With r2SCAN+rVV10, we obtain for C20H36BrCuN4 in I-4m2, tetragonal a formation energy relative to the convex hull of 157 meV/atom, a cohesive energy of 4.33 eV atom⁻¹ and a volumetric mass density of 1.26 g cm⁻³.